Computed values

compound  space group  system  theory  remark  result  measured
Be2Ga5Si2BAs10  I-4  -  r2SCAN  -  bulk modulus 81 GPa  -
Ag₂CoCl₆  P2₁/c  -  r²SCAN+U  -  nearest neighbours (Co–Cl) 2.38 Å; nearest neighbours (Ag–Cl) 2.45 Å  -
AlMoO₃  P2₁/m  calculated at 300 K  r²SCAN+U  -  frequency below which heat is carried in 100 nm grains (50%) 122 cm-1; frequency below which heat is carried in 100 nm grains (90%) 290 cm-1  -
Ni2N  P4/mmm  -  r2SCAN  -  states at the Fermi level per eV per atom of its element (Ni 3d) 0.71; states at the Fermi level per eV per atom of its element (N 2p) 0.47  -
CaMgAg₄  F4̄3m  -  r2SCAN  -  nearest neighbours (Ag–Ag) 2.78 Å; nearest neighbours (Mg–Ag) 3.27 Å; nearest neighbours (Ca–Ag) 3.28 Å  -
LuAsO3  R3m  -  mTASK  -  calculated smallest direct gap 6.529 eV  -
LuRhAu₂  P4/mmm  -  BEEF-vdW  without LO-TO splitting  highest zone-center phonon frequency 148 cm-1  -
SiSbTe₃  P2₁/m  -  rVV10  doubtful  density of states within about 0.2 eV of the Fermi level 0.498 states/eV per atom  -
As₈Te₃  R3̄m  biaxially strained by -4.5% in the (0001) plane  BEEF-vdW  -  density of states within about 0.4 eV of the Fermi level 0.289 states/eV per atom  -
BaSr2CaSb2O  I4mm  -  LDA  doubtful: it includes the strain energy of another functional's geometry  formation energy -1.68 eV/atom  -
SrIr₂Ge₂  I4/mmm  -  r2SCAN  -  net magnetic moment 0.00 μB/atom  -
Sr₃Zn₂Al  Pnma  -  r2SCAN  -  energy above hull 46 meV/atom; cohesive energy 2.16 eV/atom; density 3.56 g/cm³  -
Gd2S3-type scandium(III) oxide  Pnma  -  evGW0@r²SCAN  -  calculated band gap 4.48 eV  Sc2O3 (bixbyite, Ia-3): band gap = 6.3 eV
EuPd2Al3  P6/mmm  -  r2SCAN  -  width of hyperbolic range 0.00 eV; mean interband ε2 from 800 to 2500 nm 45  -
CaMg₂CrN₄  Pmn2₁  -  r2SCAN  -  energy above hull 24 meV/atom; cohesive energy 4.47 eV/atom; density 3.13 g/cm³  -
KLaCdBr6  P-31c  -  r²SCAN+rVV10  -  energy above hull 71 meV/atom; cohesive energy 3.47 eV/atom; density 3.97 g/cm³  -